First-principles data

crystal & space group & theory & result \\
\hline
WNi$_{12}$Al$_3$ & P4/mmm & DFT (r2SCAN) & unit cell volume (16 atoms) 177.9 Å³; volume per atom 11.12 Å³ \\
ZnCu & P4mm & DFT (PBEsol) & cell volume V (6 atoms) 73.91 Å³ \\